Simulation summary

| Crystal | Symmetry | Functional | Remark | avg. spin mag. moment per Fe integration sphere [μ_B] |
|---|---|---|---|---|
| Sc3Fe | Immm | r²SCAN | With all its spins parallel, the crystal lies 36 meV per spin above this order in r2SCAN, which is far more than in the model. So its spins don't follow the model, and none of these values can be relied on | 2.02 |